First-principles data

La5Mg4Ga (P4/mmm); r2SCAN; V_zz at the Ga nucleus -3.51 ×10²¹ V/m²; EFG asymmetry (Ga) 0.00; absolute value of eQV_zz/h at the gallium nucleus 14.5 MHz; highest NQR transition frequency for Ga 7.26 MHz
ordered Ta2W0.5Mo0.5 (P4/mmm); r2SCAN; V_zz at the W nucleus 3.32 ×10²¹ V/m²; EFG asymmetry (W) 0.00; V_zz at the Mo nucleus 0.58 ×10²¹ V/m²; EFG asymmetry (Mo) 0.00; absolute value of eQV_zz/h at the molybdenum nucleus 0.310 MHz; highest NQR transition frequency for Mo 0.093 MHz
Sm4Mg3Co2 (P2/m); r2SCAN; V_zz at the Co nucleus 3.56 ×10²¹ V/m²; EFG asymmetry (Co) 0.58; absolute value of eQV_zz/h at the cobalt nucleus 36.2 MHz; highest NQR transition frequency for Co 7.48 MHz
Rb4KHg3F12 (Im-3m); r2SCAN; V_zz at the Rb nucleus 0.81 ×10²¹ V/m²; EFG asymmetry (Rb) 0.00; absolute value of eQV_zz/h at the rubidium nucleus 2.62 MHz; highest NQR transition frequency for Rb 1.31 MHz; V_zz at the K nucleus 0.00 ×10²¹ V/m²
Pd4S (P-421c); r2SCAN; V_zz at the S nucleus 1.11 ×10²¹ V/m²; EFG asymmetry (S) 0.00; absolute value of eQV_zz/h at the sulfur nucleus 1.86 MHz; highest NQR transition frequency for S 0.931 MHz
La3PdAu2Hg2In (Amm2); r2SCAN; V_zz at the Pd nucleus 0.83 ×10²¹ V/m²; absolute value of eQV_zz/h at the palladium nucleus 13.3 MHz; highest NQR transition frequency for Pd 3.98 MHz; V_zz at the In nucleus 3.31 ×10²¹ V/m²; EFG asymmetry (In) 0.29
LaSc2Ir9 (R-3m); r2SCAN; V_zz at the La nucleus 12.0 ×10²¹ V/m²; EFG asymmetry (La) 0.00; absolute value of eQV_zz/h at the lanthanum nucleus 60.0 MHz; highest NQR transition frequency for La 12.9 MHz; V_zz at the Sc nucleus 1.18 ×10²¹ V/m²; EFG asymmetry (Sc) 0.00
Zr5TiCo6 (C2/m); r2SCAN; V_zz at the Ti nucleus 1.11 ×10²¹ V/m²; EFG asymmetry (Ti) 0.90; absolute value of eQV_zz/h at the titanium nucleus 6.65 MHz; highest NQR transition frequency for Ti 1.30 MHz
IrAsP (P2_1/c); r2SCAN; V_zz at the As nucleus 8.07 ×10²¹ V/m²; EFG asymmetry (As) 0.83; absolute value of eQV_zz/h at the arsenic nucleus 60.7 MHz; highest NQR transition frequency for As 33.6 MHz; V_zz at the P nucleus -5.69 ×10²¹ V/m²; EFG asymmetry (P) 0.29
NaMgGa(SO4)3 (R3c); r2SCAN; V_zz at the Na nucleus -0.99 ×10²¹ V/m²; EFG asymmetry (Na) 0.00; absolute value of eQV_zz/h at the sodium nucleus 2.49 MHz; highest NQR transition frequency for Na 1.24 MHz; V_zz at the Mg nucleus 0.191 ×10²¹ V/m²; EFG asymmetry (Mg) 0.00
Mg2NiIr5B2 (P4/mbm); r2SCAN; V_zz at the Mg nucleus -0.44 ×10²¹ V/m²; EFG asymmetry (Mg) 0.34; absolute value of eQV_zz/h at the magnesium nucleus 2.13 MHz; highest NQR transition frequency for Mg 0.626 MHz; V_zz at the Ni nucleus 3.61 ×10²¹ V/m²; EFG asymmetry (Ni) 0.22
C15H16INO3 (P2_1); r²SCAN+rVV10; V_zz at the N nucleus -8.16 ×10²¹ V/m²; EFG asymmetry (N) 0.05; absolute value of eQV_zz/h at the nitrogen nucleus 4.03 MHz; highest NQR transition frequency for N 3.08 MHz; V_zz at the I nucleus 111 ×10²¹ V/m²; EFG asymmetry (I) 0.09
C2H8Cl3MnN (P21/c); r²SCAN+rVV10; V_zz at the N nucleus 1.51 ×10²¹ V/m²; EFG asymmetry (N) 0.94; absolute value of eQV_zz/h at the nitrogen nucleus 0.744 MHz; highest NQR transition frequency for N 0.734 MHz; V_zz at the Mn nucleus 1.60 ×10²¹ V/m²; EFG asymmetry (Mn) 0.89
Ba2Ir2As2N (P-1); r2SCAN; V_zz at the Ba nucleus 6.40 ×10²¹ V/m²; EFG asymmetry (Ba) 0.65; absolute value of eQV_zz/h at the barium nucleus 36.5 MHz; highest NQR transition frequency for Ba 19.5 MHz; V_zz at the As nucleus -6.23 ×10²¹ V/m²; EFG asymmetry (As) 0.53
FeRhAs (P2_1/m); r2SCAN; V_zz at the Fe nucleus -3.43 ×10²¹ V/m²; EFG asymmetry (Fe) 0.82; V_zz at the Rh nucleus -2.20 ×10²¹ V/m²; EFG asymmetry (Rh) 0.42; V_zz at the As nucleus -5.88 ×10²¹ V/m²; EFG asymmetry (As) 0.28
V2PtN (R-3m); r2SCAN; V_zz at the V nucleus -0.45 ×10²¹ V/m²; EFG asymmetry (V) 0.00; absolute value of eQV_zz/h at the vanadium nucleus 0.562 MHz; highest NQR transition frequency for V 0.120 MHz; V_zz at the N nucleus 0.06 ×10²¹ V/m²; EFG asymmetry (N) 0.00
SrP4 (P2_1/c); r²SCAN+rVV10; V_zz at the Sr nucleus 8.18 ×10²¹ V/m²; EFG asymmetry (Sr) 0.64; absolute value of eQV_zz/h at the strontium nucleus 60.3 MHz; highest NQR transition frequency for Sr 9.71 MHz
BaBPO5 (P3121); r2SCAN; V_zz at the Ba nucleus -11.2 ×10²¹ V/m²; EFG asymmetry (Ba) 0.10; absolute value of eQV_zz/h at the barium nucleus 64.2 MHz; highest NQR transition frequency for Ba 32.1 MHz; V_zz at the B nucleus -0.85 ×10²¹ V/m²; EFG asymmetry (B) 0.73
BiInTa2O8 (P-1); r2SCAN; V_zz at the Bi nucleus -21.5 ×10²¹ V/m²; EFG asymmetry (Bi) 0.94; absolute value of eQV_zz/h at the bismuth nucleus 220 MHz; highest NQR transition frequency for Bi 33.8 MHz; V_zz at the In nucleus 6.15 ×10²¹ V/m²; EFG asymmetry (In) 0.94
Ru3Rh (P63/mmc); r2SCAN; V_zz at the Ru nucleus 0.60 ×10²¹ V/m²; EFG asymmetry (Ru) 0.51; absolute value of eQV_zz/h at the ruthenium nucleus 6.71 MHz; highest NQR transition frequency for Ru 1.92 MHz; V_zz at the Rh nucleus -0.20 ×10²¹ V/m²; EFG asymmetry (Rh) 0.00
Ga2Hf5N3 (R-3m); r2SCAN; V_zz at the Ga nucleus -14.6 ×10²¹ V/m²; EFG asymmetry (Ga) 0.00; absolute value of eQV_zz/h at the gallium nucleus 60.4 MHz; highest NQR transition frequency for Ga 30.2 MHz
LaTiTe3 (C2/m); r²SCAN+rVV10; V_zz at the La nucleus 2.93 ×10²¹ V/m²; EFG asymmetry (La) 0.54; absolute value of eQV_zz/h at the lanthanum nucleus 14.6 MHz; highest NQR transition frequency for La 3.03 MHz; V_zz at the Ti nucleus -3.52 ×10²¹ V/m²; EFG asymmetry (Ti) 0.11
C16H28MnN10O10 (P-1); r²SCAN+rVV10; V_zz at the Mn nucleus -2.10 ×10²¹ V/m²; EFG asymmetry (Mn) 0.93; absolute value of eQV_zz/h at the manganese nucleus 16.8 MHz; highest NQR transition frequency for Mn 4.49 MHz
PdAu8Sn2 (Immm); r2SCAN; V_zz at the Pd nucleus -1.39 ×10²¹ V/m²; EFG asymmetry (Pd) 0.22; absolute value of eQV_zz/h at the palladium nucleus 22.2 MHz; highest NQR transition frequency for Pd 6.60 MHz; V_zz at the Sn nucleus -4.07 ×10²¹ V/m²; EFG asymmetry (Sn) 0.40